First-principles data

## tetragonal SrC2 in I4/mmm
DFT (LDA) results
unit cell volume: 106.9 Å³
number of formula units Z: 2

## TaGe2P4 in R3m
r2SCAN+D4 results
unit cell volume (hexagonal axes): 424.0 Å³
number of atoms in the cell: 21

## LaCaNaH6 in P3, no. 143
DFT-PBEsol results
unit cell volume (Z = 1): 110.1 Å³

## YSe2 in P4/nmm, no. 129
DFT-PBE results
unit cell volume: 138.5 Å³
number of formula units Z: 2

## CoFe in P21/m
DFT-PBEsol results
unit cell volume: 44.13 Å³
number of formula units Z: 2
volume per atom: 11.03 Å³

## Zn2AgZr in Fm-3m, no. 225
DFT-PBEsol results
unit cell volume: 259.5 Å³
number of atoms in the cell: 16
volume per atom: 16.22 Å³

## VTiC in R3m, no. 160
DFT-PBEsol results
unit cell volume (hexagonal axes, 9 atoms): 105.4 Å³

## PdCoAs in Pnma, no. 62
DFT-PBE results
unit cell volume: 166.3 Å³
number of atoms in the cell: 12